Computed values

| formula | symmetry | case | method | result |
|---|---|---|---|---|
| Si3Se4 | Pbam | under uniaxial strain of -1.6% in the [010] direction | r²SCAN | d_max from Si to its first coordination shell 2.953 Å; strain averaged over the two transverse directions -0.676 % |
| ordered Sn0.5Ge0.2Si0.3 | Imm2 | biaxially strained by -1.6% in the (100) plane | r²SCAN | d_max from Si to its first coordination shell 2.600 Å; lattice strain perpendicular to the (100) planes 1.276 % |